DFT results

Q: What does DFT (PBEsol) give for YMnSi (No. 129) (remark: without LO-TO splitting)?
A: The top zone-centre optical mode is 365 cm^-1.

Task: estimate the DFT (PBEsol) result for Zr2TiNbN4 (P3m1) (remark: without LO-TO splitting).
Answer: top zone-centre optical mode 670 cm^-1

Q: What does r²SCAN+rVV10 give for GeSbS (No. 52) (remark: without LO-TO splitting)?
A: The top zone-centre optical mode is 399 cm^-1.

Task: estimate the r²SCAN+rVV10 result for BaErAgSe3 (Cmcm) (remark: without LO-TO splitting).
Answer: top zone-centre optical mode 185 cm^-1